Simulation summary

Formula, Symmetry, Theory, Result
PbEuLi2, Fm-3m, r2SCAN meta-GGA, cell volume (Z = 4) 360.8 Å³
rock-salt CaO, Fm-3m, DFT (PBEsol), conventional cell volume 109.1 Å³; number of atoms in the cell 8
Ge, -, GFN1-xTB (tight binding), unit cell volume 195.1 Å³; number of atoms in the cell 8
PtIrNa8O8, P4/m, DFT (PBEsol), conventional cell volume (Z = 1) 237.2 Å³; volume per atom 13.18 Å³